In experiments on CaNb2O6 (Pbcn), the heat capacity is 171.8 J/(mol K) (298.15 K). According to r²SCAN, CaNb<sub>2</sub>O<sub>6</sub> in C2/m has a constant-volume heat capacity at 50 K of 23.4 J/(mol K), a constant-volume heat capacity at 100 K of 72.0 J/(mol K), a constant-volume heat capacity at 200 K of 135.9 J/(mol K), a constant-volume heat capacity at 298 K of 169.2 J/(mol K), a constant-volume heat capacity at 600 K of 206.1 J/(mol K) and a constant-volume heat capacity at 1000 K of 217.8 J/(mol K).
According to r²SCAN, CrPt12Sn3 in P4/mmm has an energy above the ground-state hull of 16 meV atom⁻¹, an atomisation energy per atom of 5.45 eV per atom, an electronic density of states at the Fermi level N(E<sub>F</sub>) of 0.76 per eV per atom, a γ<sub>band</sub> of 28.6 mJ/(mol K²), a density of 17.89 g/cm^3 and a spin-orbit-corrected formation energy per atom of -0.329 eV per atom.
According to PET-MAD, harmonic, on a structure that the potential relaxed and DFT didn't, Nb2Cu2B in C2/m has an upper edge divided by lower edge of the lowest-frequency gap in the phonon spectrum computed with a machine-learning force field (1 without a gap) of 1.52, a zero-point energy from a machine-learned potential of 46.2 meV atom⁻¹ and a vibrational contribution to the entropy at T = 298 K (ML potential) of 131.0 J/(mol K).
According to r²SCAN, SrP<sub>3</sub> in C2/m has an energy above the ground-state hull of 0.0 meV atom⁻¹, an atomisation energy per atom of 3.77 eV per atom, an electronic density of states at the Fermi level N(E<sub>F</sub>) of 0.006 per eV per atom, a γ<sub>band</sub> of 0.056 mJ/(mol K²) and a density of 3.36 g/cm^3.